Simulation summary

[DFT-PBEsol] InLaSi2 (P-3m1, No. 164): unit cell volume (8 atoms) = 183.1 Å³, volume per atom = 22.89 Å³
[DFT-PBEsol] arsenopyrite-type RuSbTe: unit cell volume (Z = 4) = 262.1 Å³, volume per atom = 21.85 Å³
[SOGGA] La6Co2Pd (P-31m): unit cell volume (Z = 1) = 265.9 Å³
[PET-MAD-S 1.6 (machine-learned potential)] PbCsBrI2 perovskite (P4/mmm, No. 123): unit cell volume = 239.2 Å³, number of formula units Z = 1
[PBE+D3(BJ)] Mo2WS6 (Cm, No. 8): unit cell volume (18 atoms) = 310.3 Å³
[DFT-PBEsol] ZnV2Ga4 (I4/mmm): unit cell volume = 211.2 Å³, number of formula units Z = 2, volume per atom = 15.09 Å³
[hybrid DFT (HSE06)] Cu2LaO4 (C2/c, No. 15): unit cell volume (Z = 4) = 336.0 Å³
[r²SCAN+rVV10] PdPt3S4 (Cmmm): unit cell volume (16 atoms) = 295.8 Å³
[r²SCAN+rVV10] IrZn2Sb (Pnma): unit cell volume (16 atoms) = 277.4 Å³, volume per atom = 17.34 Å³
[r²SCAN+rVV10] K2MgSnBr6 (P21/c): unit cell volume = 621.4 Å³, number of atoms in the cell = 20, volume per atom = 31.07 Å³
[SevenNet-0 (machine-learned potential)] TiW2RuN4 (P-3m1): unit cell volume = 82.58 Å³, number of formula units Z = 1
[vdW-DF-cx] CdMgSe2 (Amm2, No. 38): unit cell volume = 451.1 Å³, number of formula units Z = 4
[PET-OMAD-S (machine-learned potential)] CdO (P63/mmc): unit cell volume (Z = 2) = 60.96 Å³
[DFT (LDA)] In3ScN4 (Pm-3m, No. 221): unit cell volume (8 atoms) = 96.33 Å³
[DFT (r2SCAN)] Er3CuGa2Al3 (P-62m): unit cell volume = 171.9 Å³, number of atoms in the cell = 9
[GFN1-xTB (tight binding)] VTiC2 (R-3m, No. 166): unit cell volume (hexagonal axes, Z = 3) = 109.1 Å³
[DFT (r2SCAN)] Ti3InN2 (P6_3/mmc, No. 194): unit cell volume (Z = 2) = 152.2 Å³, volume per atom = 12.68 Å³
[DFT (LDA)] Sb3GaS4Te2 (Cm): unit cell volume = 602.4 Å³, number of atoms in the cell = 20, volume per atom = 30.12 Å³
[DFT (r2SCAN)] InZn2Zr2 (Cmmm, No. 65): unit cell volume = 188.8 Å³, number of formula units Z = 2
[DFT (r2SCAN)] HgZnCd6S6Te2 (P1, No. 1): unit cell volume = 431.7 Å³, number of formula units Z = 1
[hybrid DFT (HSE06)] La3LuO (Pm-3m, No. 221): unit cell volume = 138.7 Å³, number of formula units Z = 1
[PET-OMAD-S (machine-learned potential)] SiO2 (P6422): unit cell volume = 124.7 Å³, number of formula units Z = 3
[DFT (r2SCAN)] NbLiTeSe (P6_3mc, No. 186): unit cell volume (8 atoms) = 164.6 Å³
[HISS] NiVLa2O6 (R-3, No. 148) (remark: not the ground state): unit cell volume (hexagonal axes, Z = 3) = 350.3 Å³